First-principles data

compound	space group	method	remark	result
Dy5Pd2Cd	I4/mcm	r2SCAN	4f moments left out; the magnetic order is undecided	magnetic moment per formula unit 0.55 μB
CoGa<sub>2</sub>Mn<sub>7</sub>	Pmn2<sub>1</sub>, No. 31	r2SCAN	-	total spin moment per formula unit 0.00 μB
N<sub>5</sub>TaTi<sub>4</sub>	R3m, No. 160	r2SCAN	-	total spin moment per formula unit 0.00 μB
ZrTaFeAl3	R3m	r2SCAN	another spin order may be lower	magnetic moment 2.62 μB/formula unit
Co<sub>8</sub>GaNiW<sub>2</sub>	P3m1, No. 156	PBEsol	another spin order may be lower	magnetic moment per formula unit 3.43 μB
O<sub>6</sub>SbSr<sub>2</sub>V	P4/mmm, No. 123	PBE	another spin order may be lower	total magnetic moment per formula unit 1.55 μB
F<sub>12</sub>K<sub>4</sub>MoPt	R-3m, No. 166	r2SCAN	another spin order may be lower	net moment 2.00 μB per formula unit
Ca2WMoO8	I-4	r2SCAN	-	net magnetic moment 0.00 μB per formula unit
NbO<sub>6</sub>Pb<sub>2</sub>Y	C2/c, No. 15	r2SCAN	-	magnetic moment 0.00 μB per formula unit
Nb2OF5	I4/mmm	r2SCAN	the magnetic order is undecided	net moment 0.00 μB per formula unit
Al<sub>3</sub>N<sub>4</sub>Sc	I-42m, No. 121	HSE06	-	net moment 0.00 μB/formula unit
BeO<sub>7</sub>Si<sub>2</sub>Zn<sub>2</sub>	P-42<sub>1</sub>m, No. 113	r2SCAN	-	total spin moment 0.00 μB per formula unit